Computed values

formula	theory	remark	result
Pm (0001) (P6₃/mmc) grown on InSe (0001) (P6₃/mmc)	r2SCAN+rVV10	this method failed a lab check: work of separation	work of separation 1.71 J/m²
MoSi₂ (001) (I4/mmm) grown on CdF₂ (111) (Fm-3m)	r2SCAN+rVV10	this method failed a lab check: work of separation	work of separation 1.13 J/m²
ScB₁₂ (100) (Fm-3m) grown on BiGaO₃ (001) (Pcca)	r2SCAN+rVV10	this method failed a lab check: work of separation	work of separation 1.74 J/m²
ZrOS (110) (P2₁3) grown on SnO₂ (100) (P4₂/mnm)	r2SCAN+rVV10	-	work of separation 1.51 J/m²; shortest distance across 2.03 Å; interface dipole -0.269 eV
Ni(001) on KBr(001) (rock salt structure)	r2SCAN+rVV10	this method failed a lab check: a work of adhesion's change between two substrates	work of separation 0.56 J/m²; work of adhesion (at most twice the metal's surface energy) 0.56 J/m²; contact angle 144 degrees
P42/mnm RuO2(110) on Fm-3m HoAs(100)	r2SCAN+rVV10	-	work of separation 1.84 J/m²; shortest distance across 1.88 Å; contact potential 1.50 eV
HgF₂ (110) (Fm-3m) grown on Ga₂AsP (100) (P-4m2) [zincblende (110)]	r2SCAN+rVV10	-	work of separation 2.15 J/m²; shortest distance across 1.85 Å
P63/mmc C(0001) on P6/mmm ScB2(0001), fit 4	r2SCAN+rVV10	-	work of separation 1.73 J/m²; shortest distance across 2.36 Å; contact potential 0.0285 eV
P63/mmc Pt2B(0001) on P63/mmc CuAlO2(11-20)	r2SCAN+rVV10	this method failed a lab check: work of separation	work of separation 1.48 J/m²
interface between Pd (001) and Ga₂O₃ (100) (β-gallia type)	r2SCAN+rVV10	this method failed a lab check: a work of adhesion's change between two substrates	work of separation 1.04 J/m²; work of adhesion (at most twice the metal's surface energy) 1.04 J/m²; contact angle 120 degrees
Bi₂O₃ (010) (P2₁/c) grown on AlN (11-20) (P6₃mc)	r2SCAN+rVV10	-	work of separation 1.25 J/m²; shortest distance across 1.77 Å; interface dipole -0.72 eV
Pm-3m NiAl(111) on I41/amd YVO4(100)	r2SCAN+rVV10	this method failed a lab check: work of separation	work of separation 1.32 J/m²
interface between Au (001) and Si-terminated A15-type V₃Si (111)	r2SCAN+rVV10	-	work of separation 3.32 J/m²; work of adhesion (at most twice the metal's surface energy) 2.79 J/m²; contact angle 0 degrees; spacing 1.40 Å
KHoS₂ (10-14) (R-3m) grown on BaTiO₃ (010) (Amm2)	r2SCAN+rVV10	-	work of separation 0.80 J/m²; shortest distance across 2.21 Å; interface dipole 0.49 eV
InAs (110) (F-43m) grown on BeAl₂O₄ (010) (Pnma)	r2SCAN+rVV10	-	work of separation 0.63 J/m²; shortest distance across 2.18 Å; interface dipole 0.09 eV
CuMnAs (110) (P4/nmm) grown on Ti₂GaN (0001) (P6₃/mmc)	r2SCAN+rVV10	-	work of separation 3.55 J/m²; shortest distance across 2.53 Å; contact potential -0.718 eV
R-3c TeO3(11-20) on F-43m CdS(110)	r2SCAN+rVV10	-	work of separation 1.34 J/m²; shortest distance across 1.64 Å; interface dipole 1.29 eV
PtSn₂ (111) (Fm-3m) grown on Au (111) (Fm-3m)	r2SCAN+rVV10	-	work of separation 1.62 J/m²; shortest distance across 2.67 Å; contact potential -0.953 eV
Fm-3m LiI(100) on I-42d MgSiAs2(001), fit 2	r2SCAN+rVV10	-	work of separation 0.302 J/m²; shortest distance across 2.66 Å; interface dipole -1.46 eV
La₄Ti₃O₁₂ (0001) (R-3) grown on TiO₂ (101) (P4₂/mnm), fit 2	r2SCAN+rVV10	-	work of separation 1.21 J/m²; shortest distance across 1.80 Å; interface dipole -2.02 eV
TaN (100) (Fm-3m) grown on HfZrO₄ (001) (P2₁) [ferroelectric hafnia (100)]	r2SCAN+rVV10	this method failed a lab check: work of separation	work of separation 2.53 J/m²
Au (111) (Fm-3m) grown on RbTmS₂ (0001) (R-3m), fit 2	r2SCAN+rVV10	this method failed a lab check: work of separation	work of separation 0.458 J/m²
CeO₂ (111) (Fm-3m) grown on YOF (0001) (R-3m)	r2SCAN+rVV10	-	work of separation 1.45 J/m²; shortest distance across 2.40 Å; interface dipole -0.631 eV
NiAl (110) (Pm-3m) grown on LaRh₂ (110) (Fd-3m), fit 2	r2SCAN+rVV10	-	work of separation 3.05 J/m²; shortest distance across 2.39 Å; contact potential 0.968 eV
Sb(0001) on WC-ended W2C(110) (ζ-Fe2N structure)	r2SCAN+rVV10	-	work of separation 1.46 J/m²; contact angle 0 degrees; spacing 2.23 Å
ScAlN₂ (110) (Pmc2₁) [wurtzite (10-10)] grown on SrF₂ (110) (Fm-3m), fit 2	r2SCAN+rVV10	-	work of separation 1.17 J/m²; shortest distance across 1.87 Å; interface dipole 1.64 eV
BAs (110) (F-43m) grown on Si₂N₂O (110) (Cmc2₁)	r2SCAN+rVV10	-	work of separation 1.79 J/m²; shortest distance across 1.51 Å; interface dipole 0.337 eV
LaGaO₃ (001) (Pnma) grown on LaAlO₃ (110) (Pm-3m)	r2SCAN+rVV10	-	work of separation 3.56 J/m²; shortest distance across 1.89 Å; interface dipole 0.118 eV
Ti₅Se₄ (110) (I4/m) grown on SrMg (110) (Pm-3m)	r2SCAN+rVV10	-	work of separation 1.19 J/m²; shortest distance across 2.85 Å; contact potential 0.84 eV
Pd₂Si (0001) (P-62m) grown on HfSe₂ (0001) (P-3m1)	r2SCAN+rVV10	this method failed a lab check: work of separation	work of separation 1.02 J/m²
HfSe₃ (001) (P2₁/m) grown on AlGaN₂ (100) (Pmc2₁) [wurtzite (11-20)]	r2SCAN+rVV10	-	work of separation 0.384 J/m²; shortest distance across 2.88 Å; interface dipole -0.704 eV
TiO₂ (101) (I4₁/amd) grown on Bi₂Te₂S (0001) (R-3m)	r2SCAN+rVV10	-	work of separation 0.252 J/m²; shortest distance across 3.01 Å; interface dipole 0.162 eV